First-principles data

Q: What does r2SCAN shifted to the HSE06 gap give for RhSi3P3 [P21]?
A: The refractive index at long wavelengths is 3.72, the electronic permittivity is 13.9, the refractive index at 589 nm is 4.66, the birefringence at long wavelengths is 0.081, the birefringence at 589 nm is 0.284 and the onset of direct absorption at 1 per μm is 2.09 eV.

Task: estimate the r2SCAN shifted to the HSE06 gap result for CuAlCl₄ (cuprous aluminum chloride) [#112].
Answer: refractive index at long wavelengths 1.71, electronic permittivity 2.91, refractive index at 589 nm 1.73, birefringence at long wavelengths 0.007, birefringence at 589 nm 0.009 and Abbe number 44

Q: What does r2SCAN+rVV10 shifted to the HSE06 gap give for Tl2AgNp3S8 [Cm]?
A: The refractive index at long wavelengths is 3.61, the electronic permittivity is 13.0, the refractive index at 589 nm is 2.49, the birefringence at long wavelengths is 1.094, the birefringence at 589 nm is 0.341 and the onset of direct absorption at 1 per μm is 0.65 eV.

Task: estimate the r2SCAN+U shifted to the HSE06 gap result for K2CoO2 [P21/c].
Answer: refractive index at long wavelengths 1.74, electronic permittivity 3.01, refractive index at 589 nm 1.78, birefringence at long wavelengths 0.110, birefringence at 589 nm 0.125 and Abbe number 21

Q: What does r2SCAN shifted to the HSE06 gap give for TlSbB2O6 [Cc]?
A: The refractive index at long wavelengths is 1.85, the electronic permittivity is 3.43, the refractive index at 589 nm is 1.89, the birefringence at long wavelengths is 0.058, the birefringence at 589 nm is 0.060 and the Abbe number is 36.

Q: What does r2SCAN shifted to the HSE06 gap give for NaAuF₆ [#148]?
A: The refractive index at long wavelengths is 1.67, the electronic permittivity is 2.80, the refractive index at 589 nm is 1.71, the birefringence at long wavelengths is 0.012, the birefringence at 589 nm is 0.013 and the Abbe number is 27.

Q: What does r2SCAN+rVV10 shifted to the HSE06 gap give for RbZnScBr6 [P312]?
A: The refractive index at long wavelengths is 1.83, the electronic permittivity is 3.33, the refractive index at 589 nm is 1.87, the birefringence at long wavelengths is 0.035, the birefringence at 589 nm is 0.045 and the Abbe number is 23.

Q: What does r2SCAN shifted to the HSE06 gap give for In(SH)S [#31]?
A: The refractive index at long wavelengths is 2.54, the electronic permittivity is 6.43, the refractive index at 589 nm is 2.80, the birefringence at long wavelengths is 0.096, the birefringence at 589 nm is 0.157 and the onset of direct absorption at 1 per μm is 2.13 eV.

Q: What does r2SCAN shifted to the HSE06 gap give for half-Heusler LiAlSn [F-43m]?
A: The refractive index at long wavelengths is 4.00, the electronic permittivity is 16.0, the refractive index at 589 nm is 5.68, the onset of direct absorption at 1 per μm is 1.70 eV, the theoretical onset above band gap is 1.24 eV and the onset of direct absorption at 10 per μm is 1.79 eV.

Q: What does r2SCAN shifted to the HSE06 gap give for BaPbAl₄O₈ [#44]?
A: The refractive index at long wavelengths is 1.79, the electronic permittivity is 3.22, the refractive index at 589 nm is 1.82, the birefringence at long wavelengths is 0.010, the birefringence at 589 nm is 0.012 and the Abbe number is 38.

Task: estimate the r2SCAN shifted to the HSE06 gap result for SrZnBe₂F₈ [#12].
Answer: refractive index at long wavelengths 1.40, electronic permittivity 1.95, refractive index at 589 nm 1.40, birefringence at long wavelengths 0.016, birefringence at 589 nm 0.016 and Abbe number 120

Task: estimate the r2SCAN+rVV10 shifted to the HSE06 gap result for Cu(CO)(HSO4) [P21/c].
Answer: refractive index at long wavelengths 1.64, electronic permittivity 2.70, refractive index at 589 nm 1.67, birefringence at long wavelengths 0.214, birefringence at 589 nm 0.235 and Abbe number 38